compound  space group  case  method  remark  result
Ca5Pd24Ag3  Cmm2  -  DFT-r2SCAN  -  shear modulus G 38 GPa; tensile modulus 103 GPa
BaPdScSe$_3$  #11  -  r2SCAN+rVV10  -  size of the Sc NMR quadrupolar coupling C$_Q$ 5.40 MHz; highest-frequency Sc NQR line 1.06 MHz
CH5ClNO3PZn  P21/c  -  r2SCAN and r2SCAN+rVV10  -  electronic dielectric constant 2.67; lattice contribution to the permittivity ε$_{latt}$ 2.98; optical refractive index 1.63; Δn 0.017; normal-incidence reflectivity from ε$_∞$ 0.058; α$_{el}$ 12.0 Å³ per formula unit
TiVI6  P-31m  on the lattice of ZrVI6  r2SCAN+D3(BJ)  without LO-TO splitting  highest Γ-point phonon frequency 223 cm⁻¹
SrIr4Ga2Ge4  I-42m  -  r2SCAN shifted to the HSE06 gap  -  ordinary refractive index at 589 nm 4.53; n$_c$(589 nm) 4.33
CoSSc  #216  -  DD-r2SCANH  -  offset of the lowest direct gap above the band gap computed with DD-r²SCANH 0.06 eV
Y2FeAu  P4/mmm  -1.5% biaxial strain in the (001) plane  LDA+SOC  doubtful  net spin moment 0.0 μB per atom
AuPt$_4$Sc$_5$  #123  -  DFT-r2SCAN  -  bulk modulus B$_0$ 143 GPa